First-principles data

scheelite-type BaWO4 [I41/a], gap: G0W0, wavelength: 633, height: 127 by r2SCAN with the gap of G₀W₀@r2SCAN, with independent particles => highest principal refractive index n_max (633 nm) 1.83